Simulation summary

L12 Pd3Ti, for T = 600 K
functional: r²SCAN
phonon frequency at 50% of cumulative κ_lat (grain size 100 nm): 105 cm-1
phonon frequency at 90% of cumulative κ_lat (grain size 100 nm): 173 cm-1

As2Ba2CoO8 (P-1, triclinic), for T = 300 K
functional: r²SCAN+U
phonon frequency at 50% of cumulative κ_lat (grain size 100 nm): 52 cm-1
phonon frequency at 90% of cumulative κ_lat (grain size 100 nm): 183 cm-1

O5Ta2 (Pmmn, orthorhombic), for T = 600 K
functional: r²SCAN
phonon frequency at 50% of cumulative κ_lat (grain size 100 nm): 115 cm-1
phonon frequency at 90% of cumulative κ_lat (grain size 100 nm): 395 cm-1

Al2AsP (P-4m2), at 300 K
functional: r²SCAN
phonon frequency at 50% of cumulative κ_lat (grain size 100 nm): 113 cm-1
phonon frequency at 90% of cumulative κ_lat (grain size 100 nm): 204 cm-1